Simulation summary

Within HSEsol, Cr₃B₄ [Immm] (remark: in its own antiferromagnetic order) is found to have a magnetic moment per formula unit of 0.00 μB.
Hg4SiO4 [I41/a] was studied in DFT (r2SCAN), where its net magnetic moment equals 0.00 μB per formula unit.
Be₂CrN₃ [P6₃/mmc] was studied in DFT (r2SCAN) (remark: the magnetic order is undecided), where its magnetic moment per formula unit equals 0.92 μB.
Within rSCAN, Mo2AlSb3 [P-4m2] (remark: another spin order may be lower) is found to have a magnetic moment of 1.58 μB/formula unit.
CsGeIBr2 [P31] was studied in r2SCAN+rVV10, where its total spin moment per formula unit equals 0.00 μB.
CaSc₂Ge₂ [I4/mmm] was studied in DFT (r2SCAN), where its total spin moment per formula unit equals 0.00 μB.
BaNi₉As₅ [P6₃/mmc] was studied in DFT (PBE), where its total spin moment equals 0.00 μB/formula unit.
Nb₄SiBi₂ [I4/mcm] was studied in r2SCAN+rVV10, where its magnetic moment equals 0.00 μB per formula unit.
GdSnTe [P4/nmm] was studied in DFT (r2SCAN) (remark: the magnetic order is undecided), where its magnetic moment per formula unit equals 0.00 μB.
Within DFT (PBE), BiCu₂O₄ [I4₁/a] is found to have a magnetic moment of 0.47 μB/formula unit.
Within DFT (r2SCAN), InGeP [Imm2] is found to have a total spin moment of 0.00 μB per formula unit.
CrMn₂Fe [Fm3̄m] was studied in LDA (VWN) (remark: doubtful), where its magnetic moment equals 4.53 μB per formula unit.
Within r2SCAN+U, lead manganese tungstate (Pb₂MnWO₆) [R3] is found to have a net moment of 0.00 μB per formula unit.
NiPt [R3̄m] was studied in LDA (VWN), where its net magnetic moment equals 0.98 μB per formula unit.
Within WC, VHfS2Se2 [P-3m1] (remark: another spin order may be lower) is found to have a net magnetic moment per formula unit of 1.11 μB.
thallic chloride (TlCl₃) [C2/m] was studied in r2SCAN+rVV10, where its net moment equals 0.00 μB/formula unit.
La₂Co₂In [Cmmm] was studied in DFT (r2SCAN), where its net moment per formula unit equals 0.00 μB.
Zr₂Sn₃Si [Pmma] was studied in DFT (r2SCAN), where its net moment equals 0.00 μB/formula unit.
Within DFT (r2SCAN), InSi54As18 [P-3m1] is found to have a total magnetic moment of 0.00 μB/formula unit.
BaNb₃O₆ [P6̄2m] was studied in DFT (r2SCAN), where its total spin moment equals 0.00 μB per formula unit.
Within DFT (PBEsol), Sn2AsTe [R-3m] is found to have a magnetic moment of 0.00 μB per formula unit.
Co₂FeZn [P4/mmm] was studied in hybrid DFT (HSE06) (remark: doubtful: it relaxed to a cell whose proportions differ from the given one's by over 8%; other calculations of this phase find no net moment), where its total magnetic moment equals 7.22 μB/formula unit.
Within DFT (r2SCAN), KNiO₂ [I4̄2d] is found to have a total spin moment per formula unit of 0.00 μB.
Within HSEsol, Ag₁₆PbCd₈Si₇Se₂₄S₈ [Cm] is found to have a total magnetic moment of 0.00 μB per formula unit.
Within DFT (r2SCAN), LiAg₄Au₄ [I4/mmm] is found to have a total magnetic moment of 0.00 μB/formula unit.
Within DFT (PBE), Ca₄Co₅AsP₄ [Cmcm] is found to have a total magnetic moment of 0.00 μB/formula unit.
Within DFT (r2SCAN), HfZnAl [Cmmm] is found to have a total magnetic moment of 0.00 μB per formula unit.
Co(H2PO2)Cl·H2O [Pbca] was studied in r2SCAN+U+rVV10, where its total spin moment equals 0.00 μB per formula unit.
FePtCu2 [I-4m2] was studied in DFT (PBEsol), where its magnetic moment equals 3.33 μB/formula unit.
HgAl₂Te₄ [I4̄2m] was studied in DFT (r2SCAN), where its net magnetic moment per formula unit equals 0.00 μB.
Ti₅Sb [Cmmm] was studied in DFT (r2SCAN), where its magnetic moment per formula unit equals 0.00 μB.
Within DFT (r2SCAN), BaPd2Sn [P63/mmc] is found to have a total magnetic moment of 0.00 μB/formula unit.